Calculated properties

crystal; space group; functional; conventional cell volume (hexagonal axes, 6 atoms) [Å³]
rhombohedral Sb; R-3m; PET-OMAD-S (machine-learned potential); 178.6